RbZnBP2O8 [P-1]
functional: r²SCAN
phonon free energy at 50 K: 96 meV per atom
phonon free energy at 100 K: 94 meV per atom
phonon free energy at 200 K: 85 meV per atom
phonon free energy at 298 K: 69 meV per atom
phonon free energy at 600 K: -8 meV per atom
phonon free energy at 1000 K: -160 meV per atom

B4NdRu4 [No. 142]
functional: r²SCAN
ε1 at 633 nm: 5.3
optical dielectric constant (imaginary part, 633 nm): 29

rhombohedral BiFeO3 [R3c]
functional: HSE06+D3
calculated band gap Eg: 3.45 eV

Sb2CNH3F14 [No. 11]
functional: HSE06
calculated band gap Eg: 7.22 eV

Sn6TeSe3 [Amm2]
functional: r2SCAN+rVV10
ΔHf: -0.10 eV atom⁻¹

Ag4BaMgZn2 [No. 166]
functional: r²SCAN
D(EF): 0.44 per eV per atom

As3Ga2In3Sb2 [No. 8]
functional: HSE06
calculated minimum direct band gap: 0.340 eV

Ni3SnY4 [No. 25]
functional: r²SCAN
average partial charge on yttrium by Bader partitioning: 1.52 e
average partial charge on nickel by Bader partitioning: -1.49 e
average partial charge on tin by Bader partitioning: -1.60 e

Nb2Fe3Ir [P63/mmc]
functional: r²SCAN
largest local spin moment inside an integration sphere: 2.71 μ_B
energy change from the most favourable altermagnetic order to the most favourable competing order: -185 meV per magnetic atom

cinnabar (HgS) [No. 154]
functional: rev-vdW-DF2
calculated minimum direct band gap: 1.269 eV
experiment: band gap = 2.1 eV (red form)

IrMgTiZn [No. 216]
functional: r²SCAN
modulus of elasticity in shear: 53.0 GPa
Young's modulus: 142 GPa
Poisson's coefficient ν: 0.34
D_calc: 9.07 g/cm^3
inverse volume compressibility: 147 GPa
elastic anisotropy index Aᵁ: 1.5

gamma-MnS [No. 186], 3 GPa
functional: HSE06
remark: not the ground state; doubtful
calculated band gap Eg: 1.44 eV